Calculations on Rb2PrSmSe4 (P2/m, monoclinic) with r²SCAN+rVV10 shifted to the HSE06 gap (remark: 4f levels left out) yield a calculated offset of the absorption onset above the band gap of 0.54 eV, a direct optical absorption onset E_onset at 10 μm⁻¹ of 3.31 eV, an optical absorption coefficient for vertical transitions at a wavelength of 589 nm of 0.00 per μm and a maximum theoretical PV efficiency for a 0.5-micrometer-thick absorber (direct absorption only) of 2.6 %.
Calculations on MgPd4Au3 (I4/mmm) with DFT-r2SCAN yield an occupation n_4d per Pd atom of 9.5, a mean energy of the filled palladium 4d states measured from the Fermi level of -2.21 eV, an occupation n_5d per Au atom of 9.7 and a mean energy of the filled gold 5d states measured from the Fermi level of -4.16 eV.
Calculations on LiTaO2 (R3m, rhombohedral) with DFT-r2SCAN yield an enthalpy of formation of -2.56 eV atom⁻¹.
Calculations on Cs2RbAg3P2 (R-3m, rhombohedral) with r²SCAN+rVV10 yield an occupation n_3p per P atom of 4.4 and an occupied P 3p band center relative to the valence band maximum of -1.26 eV.
With DFT-r2SCAN, we obtain for CoNi4Pd3 (I4/mmm) a calculated bandgap energy of 0.00 eV.
Calculations on LiLaMg2 (F-43m, cubic) with PBEsol with the coupling to phonons yield a Sommerfeld coefficient of 3.35 mJ/(mol K²).
With DFT-r2SCAN, we obtain for Ir3Bi2S2 (C2/m, monoclinic) an enthalpy of formation of -0.17 eV atom⁻¹.
In experiments on NaTaO3 (Pnma), the band gap is 4.1 eV (orthorhombic, direct). Calculations on orthorhombic NaTaO3 (Pnma) with DFT-HSE06 yield a calculated bandgap energy of 4.21 eV.
Calculations on CrNiAs2 (P-3m1, trigonal) with DFT-r2SCAN yield an enthalpy of formation of -0.29 eV atom⁻¹.
With DFT-r2SCAN, we obtain for Ca6Ag5Bi (Immm, orthorhombic) a DOS at EF of 0.47 per eV per atom.
With DFT-r2SCAN, we obtain for Mg3IrCu (Cmcm, orthorhombic) an avg. Bader charge (Mg) of 1.49 e, an avg. Bader charge (Ir) of -3.30 e and an avg. Bader charge (Cu) of -1.17 e.
Calculations on Na4ThNp3S8 (R-3m, rhombohedral) with DFT-r2SCAN yield a DOS at EF of 0.35 per eV per atom.
With DFT-r2SCAN, we obtain for Ge2O3F2 (P-1, triclinic) (temperature: 300 K) a κL,a of 8.1 W/(m K), a LTC along the b-axis of 9.6 W/(m K) and a phonon thermal conductivity parallel to c of 8.3 W/(m K).
Calculations on Al3BP3As (Pmm2, orthorhombic) with HSE03+SOC yield a calculated bandgap energy of 1.08 eV.
Calculations on Y3Au2Al9 (Immm, orthorhombic) with DFT-r2SCAN yield an imaginary part of the interband dielectric function at 0.5 eV of 47, an imaginary part of the interband dielectric function at 0.75 eV of 41, an imaginary part of the interband dielectric function at 1 eV of 39, an imaginary part of the interband dielectric function at 1.25 eV of 35, an imaginary part of the interband dielectric function at 1.5 eV of 33 and an imaginary part of the interband dielectric function at 2 eV of 31.
With DFT-r2SCAN, we obtain for Hf6RuSb2 (P-62m, hexagonal) a shear elastic modulus of 66 GPa and an elastic modulus (E) of 169 GPa.